Computed values

| formula | method | remark | calculated slab bandgap [eV] |
|---|---|---|---|
| SiO2(amorphous)/HfO2(largely crystalline) with a layer of 75% B–25% Ce mixed oxide | r2SCAN with HSE06's opening | a learned potential made the glass | 2.750 |